## Ca2GaGe3 (No. 186)
r2SCAN results
formation energy: -0.5 eV atom⁻¹

## Ba2SmSbO6 (No. 225)
r2SCAN results
formation energy: -2.9 eV atom⁻¹

## CaBeAsF (No. 166)
r2SCAN results
formation energy: -2.0 eV atom⁻¹

## NbSe2Cl2 (No. 12)
r2SCAN+D4 results
formation energy: -1.2 eV atom⁻¹

## WIBr2 (No. 9)
r2SCAN+U results
formation energy: -0.5 eV atom⁻¹

## TiNi6Si (No. 123)
r2SCAN results
formation energy: -0.4 eV atom⁻¹

## InGaS2 (No. 187)
PBE+D3(BJ) results
formation energy: -0.6 eV atom⁻¹

## Zr2Nb7Cu (R-3m)
r2SCAN results
formation energy: 0.0 eV atom⁻¹